Calculated properties

1. zinc arsenide (space group #137): r²SCAN hull distance 0.0 meV/atom, E_coh per atom 2.25 eV per atom, crystal density 5.66 g/cm3 [experiment: density = 5.578 g/cm³ (D5_9, tetragonal)]
2. K3YH6 (space group P21/c): r²SCAN bulk modulus B0 18 GPa
3. Ni2VTe2Se (space group #11): r²SCAN+rVV10 density of states at the Fermi level 0.40 per eV per atom
4. Sr7ZnTa32O88 (space group #149): HSE calculated band gap 4.91 eV
5. Hf3CuAu2Zn3 (space group #189): r²SCAN avg. Bader charge (Hf) 1.74 e, avg. Bader charge (Cu) -0.85 e, avg. Bader charge (Au) -1.93 e, avg. Bader charge (Zn) -0.17 e
6. Y3Mg3PdCuAg (space group #174): r²SCAN mean Bader atomic volume of yttrium 18.0 Å³, mean Bader atomic volume of magnesium 9.2 Å³, mean Bader atomic volume of palladium 39.0 Å³, mean Bader atomic volume of copper 40.1 Å³, mean Bader atomic volume of silver 38.7 Å³
7. Fm-3m Ir(110) on F-43m SiC(110): r²SCAN+rVV10 d_min (film–substrate) 2.08 angstrom, interface dipole Δ -0.176 eV
8. Ba2O(SO4) (space group #12): HSE calculated band gap 4.95 eV
9. ScAgBi2 (space group #129): r²SCAN+rVV10 400–700 nm absorption cross section per volume of a sphere in water in the small-particle limit 14 μm²/μm³, 700–1350 nm absorption cross section per volume of a sphere in water in the small-particle limit 4.4 μm²/μm³
10. ScZrS3 (space group #188): r²SCAN crystal density 3.518 g/cm3, nearest-neighbor distance averaged over all atoms 2.593 angstrom, a-axis lattice constant 6.354 angstrom, c lattice constant 6.274 angstrom, S–neighbour distance averaged over the 4 closest atoms 2.595 angstrom
11. P-3m1 Sb2Te(0001) on P-4m2 Ga2AsP(100) [zincblende (110)], fit 2: r²SCAN+rVV10 with HSE06 band edges (remark: this method failed a lab check: a barrier's change between two metals on one substrate) Schottky barrier to the conduction band 1.23 eV, Schottky barrier to the valence band 0.534 eV
12. AgMnF4 (space group #14): r²SCAN+U (remark: without LO-TO splitting) highest optical phonon frequency at Γ 591 cm⁻¹
13. Ti4GeSi7 (space group I212121), (312) surface: r²SCAN surface energy γ 1.76 J m⁻²
14. In6GaP7 (space group #160): GGA-PBEsol lowest q = 0 optical phonon frequency ν_opt (minus sign if imaginary) 31.04 cm⁻¹, mean κ_lat (T = 300 K) 33.87 W/(m·K), in-plane (⊥ c) lattice thermal conductivity at 300 K 35.39 W/(m·K), lattice thermal conductivity κL along c at 300 K 30.82 W/(m·K), average κL at 300 K (isotopically pure) 34.17 W/(m·K)
15. La3Pd2In3 (space group C2/m): r²SCAN ρλ along the worst axis 39.1 ×10⁻¹⁶ Ω m²
16. Al2Te5 (space group #12): r²SCAN with spin–orbit coupling (remark: The undoped crystal's own electrons and holes change the coefficient by 10 μV/K or more up to 10¹⁸ per cm³ at 900 K, and the second set's often at heavier doping and lower temperature too. Those values hang on the gap, and on giving electrons and holes the same relaxation time. r2SCAN usually makes a gap too narrow. HSE06 gives these bands a gap of 1.38 eV) intrinsic carrier density at 600 K 1.2e+15 cm⁻³, intrinsic carrier density at 900 K 1.1e+17 cm⁻³
17. half-Heusler TiCoAs: r²SCAN (remark: signs depend on the cell's orientation) ionic part of the EO coefficient r41 -1.03 pm/V
18. Ba6PdAu2Ag (space group #146), neutral Ag-on-Au antisite defect (next to 6 Ba and 1 Pd), cell size N_atoms = 30: HSE DOS within ~0.4 eV of EF 0.591 states/eV per atom
19. MgNi2B2 (space group #139): r²SCAN NN B–B separation 1.78 angstrom, nearest-neighbour bond length d(Ni–B) 2.09 angstrom, nearest-neighbour bond length d(Mg–B) 2.58 angstrom
20. Sr4MoO6 (space group C2/c): r²SCAN+U net spin moment 0.00 μ_B/atom
21. MgSiO3 post-perovskite (space group Cmcm): PET-MAD-S 1.6 (machine-learned potential) mean κ_lat (T = 300 K) 17.30 W/(m·K), average κL at 300 K (isotopically pure) 17.59 W/(m·K) [experiment: MgSiO3 (enstatite, Pbca): thermal conductivity = 4.34 W/(m K) (293 K)]
22. Cr3Sn (space group #223): r²SCAN+rVV10 DOS within ~0.4 eV of EF 0.895 states/eV per atom
23. NiPtO3 (space group #148): GGA-PBEsol largest on-site spin moment 1.385 μB
24. Fe3Pd4Cu2 (space group #12): r²SCAN density of states at the Fermi level 0.53 per eV per atom